Simulation summary

Calculations on Cu(IO3)2 (001) (No. 11) (terminated by 2 O over I) with r²SCAN+rVV10 yield a vertical relaxation of surface oxygen (negative towards the centre of the slab) of 0.00 Å. Calculations on the (001) surface of Ag4OF2 (C2/m) (ending in half a plane of O over Ag) with r2SCAN yield a vertical relaxation of surface oxygen (negative towards the centre of the slab) of -0.44 Å. With r2SCAN, we obtain for SrSiO3 (011) (No. 2) (terminated by O over Sr) a vertical relaxation of surface oxygen (negative towards the centre of the slab) of 0.03 Å. With r²SCAN+rVV10, we obtain for Sr2ZnBiP (10-1) (No. 11) (terminated by Bi over Sr) a vertical relaxation of surface bismuth (negative towards the centre of the slab) of -0.20 Å. Calculations on BaMgAu2Zn2 (0001) (No. 164) (terminated by a half-occupied layer of Ba over AuZn) with r2SCAN yield a vertical relaxation of surface barium (negative towards the centre of the slab) of -0.34 Å. Calculations on ReO3-type FeF3 (100) (No. 221) (terminated by a half-occupied layer of F over FeF2) with r²SCAN+U yield a vertical relaxation of surface fluorine (negative towards the centre of the slab) of 0.03 Å. Calculations on SrPdIn2 (100) (No. 63) (terminated by SrPdIn2 over SrPdIn2) with r2SCAN yield a vertical relaxation of surface palladium (negative towards the centre of the slab) of -0.17 Å, a vertical relaxation of surface strontium (negative towards the centre of the slab) of -0.06 Å and a vertical relaxation of surface indium (negative towards the centre of the slab) of 0.00 Å. With r²SCAN+rVV10, we obtain for CdBeTe2 (102) (No. 122) (terminated by Te over Cd2Be2Te2) a vertical relaxation of surface tellurium (negative towards the centre of the slab) of 0.18 Å. Calculations on C18H36La2O18S6 (01-1) (No. 2) (terminated by H (out of CH2) over O, H (out of H2S), a half-occupied layer of H, HS (out of H2S), CH (out of CH2) and CO) with r²SCAN+rVV10 yield a vertical relaxation of surface hydrogen (negative towards the centre of the slab) of 0.06 Å. Calculations on the (001) surface of CrB-type YSi (Cmcm) (ending in YSi over YSi) with r2SCAN yield a vertical relaxation of surface yttrium (negative towards the centre of the slab) of 0.04 Å and a vertical relaxation of surface silicon (negative towards the centre of the slab) of 0.05 Å.